DFT results

r2SCAN meta-GGA gives VTiLa2N5 (space group Cmc2_1, orthorhombic) an electron DOS mass mde of 0.86 m_e, an effective conduction band density of states (300 K) of 2e+19 cm⁻³, an energy distance from the lowest conduction band to the next of 0.60 eV, a mh* of 0.95 m_e, a valence-band density-of-states effective mass of 0.91 m_e and a valence band effective density of states Nv at 300 K of 2.2e+19 cm⁻³.